HSE06 predicts that the complex formed by a niobium substitutional on zirconium and an oxygen monovacancy in monoclinic zirconium oxide has a complex binding energy (Nb_Zr^• + V_O^•• → (Nb_Zr–V_O)^•••, energy released on pairing) of -0.22 eV, a complex binding energy (Nb_Zr^• + V_O^• → (Nb_Zr–V_O)^••, energy released on pairing) of 0.33 eV, a complex binding energy (Nb_Zr^× + V_O^• → (Nb_Zr–V_O)^•, energy released on pairing) of 0.42 eV, a complex binding energy (Nb_Zr^× + V_O^× → (Nb_Zr–V_O)^×, energy released on pairing) of 0.56 eV, a complex binding energy (Nb_Zr′ + V_O^× → (Nb_Zr–V_O)′, energy released on pairing) of 0.46 eV and a complex binding energy (Nb_Zr′ + V_O′ → (Nb_Zr–V_O)′′, energy released on pairing) of 0.29 eV.
r²SCAN gives B on Si's site next to interstitial C in 4H-SiC in P63mc a complex binding energy (B_Si′ + C_i^•• → (B_Si–C_i)^•, energy released on pairing) of 3.91 eV, a complex binding energy (B_Si′ + C_i^• → (B_Si–C_i)^×, energy released on pairing) of 3.16 eV and a complex binding energy (B_Si′ + C_i^× → (B_Si–C_i)′, energy released on pairing) of 1.98 eV.